Within LDA, NaBa3N (P63/mmc) is found to have a conventional cell volume (Z = 2) of 373.1 Å³. Within r²SCAN, ZrNb3Mn8 (P-4m2, no. 115) is found to have a conventional cell volume of 181.0 Å³, a number of atoms in the cell of 12 and a volume per atom of 15.08 Å³. Within rVV10, Sn2S3 (R-3m) is found to have a conventional cell volume (hexagonal axes) of 359.9 Å³ and a number of formula units Z of 3. Hg2InNbF6 (R3) was studied in r²SCAN+rVV10, where its conventional cell volume (hexagonal axes) equals 528.3 Å³ and its number of formula units Z equals 3. Within r²SCAN, ZrTiZnN (Cmcm, no. 63) is found to have a conventional cell volume (Z = 4) of 223.0 Å³ and a volume per atom of 13.94 Å³. Pb4MgSe2Te3 (I4mm, no. 107) was studied in r²SCAN, where its conventional cell volume equals 626.6 Å³ and its number of atoms in the cell equals 20. CoRuPt2Ni3 (Imm2, no. 44) was studied in PET-OMat-S (machine-learned potential), where its conventional cell volume equals 178.5 Å³ and its number of formula units Z equals 2. Within GGA-PBEsol, La2SbP (P4/mmm, no. 123) is found to have a conventional cell volume of 120.9 Å³ and a number of formula units Z of 1. Within r²SCAN, Ti2CN (R-3m, no. 166) is found to have a conventional cell volume (hexagonal axes) of 117.5 Å³ and a number of atoms in the cell of 12. Ca6Cu6BiP5 (P-62m, no. 189) was studied in r²SCANh, where its conventional cell volume equals 350.3 Å³, its number of formula units Z equals 1 and its volume per atom equals 19.46 Å³. orthorhombic diiron phosphide was studied in r²SCAN, where its conventional cell volume (Z = 4) equals 133.2 Å³ and its volume per atom equals 11.10 Å³. NdZnSbO (P4/nmm, no. 129) was studied in LDA, where its conventional cell volume (8 atoms) equals 153.1 Å³. BaPb3Cl4F4 (P4mm, no. 99) was studied in HSE, where its conventional cell volume (Z = 1) equals 256.4 Å³. TaWO4 (Cmmm, no. 65) was studied in GGA-PBEsol, where its conventional cell volume (Z = 2) equals 136.2 Å³ and its volume per atom equals 11.35 Å³. Within HSE12s, Mo2Ru (Fd-3m, no. 227) is found to have a conventional cell volume (24 atoms) of 360.7 Å³. KCo2Se3 (P21/m, no. 11) was studied in r²SCAN, where its conventional cell volume (Z = 2) equals 264.2 Å³ and its volume per atom equals 22.02 Å³.